crystal  space group  theory  remark  result
Y2SiGe  Amm2  GGA-PBEsol  -  volume of the conventional unit cell (8 atoms) 172.1 Å³
BaAsH  P21/m, #11  HSE  -  volume of the conventional unit cell 158.2 Å³; number of atoms in the cell 6; volume per atom 26.37 Å³
TiHfCN  P4/mmm, #123  GGA-PBEsol  -  volume of the conventional unit cell 43.40 Å³; number of formula units Z 1
SnSi2Ge3  Imm2, #44  GGA-PBE  -  volume of the conventional unit cell (12 atoms) 292.2 Å³; volume per atom 24.35 Å³
TiAl2B6  R-3m, #166  DFT-LDA  -  volume of the conventional unit cell (hexagonal axes, Z = 3) 221.9 Å³
α-AgGaO2  R-3m  r²SCAN+D3(BJ)  -  volume of the conventional unit cell (hexagonal axes, 12 atoms) 142.0 Å³
BiRuO3  P4mm, #99  PET-OMat-S (machine-learned potential)  -  volume of the conventional unit cell 65.26 Å³; number of atoms in the cell 5; volume per atom 13.05 Å³
Mg2Pd7CdB2  Cmmm, #65  r²SCAN  -  volume of the conventional unit cell (Z = 2) 352.8 Å³
CuFeI4  Cm, #8  DFT-LDA  doubtful  volume of the conventional unit cell 329.7 Å³; number of formula units Z 2
LaHf2Ir2  I4/mmm, #139  r²SCAN  -  volume of the conventional unit cell (Z = 2) 224.1 Å³
RbYBiH  R3m, #160  GGA-PBEsol  -  volume of the conventional unit cell (hexagonal axes, 12 atoms) 432.8 Å³
MoReSe4  P-6m2, #187  PBE+D3(BJ)  -  volume of the conventional unit cell 116.6 Å³; number of formula units Z 1; volume per atom 19.43 Å³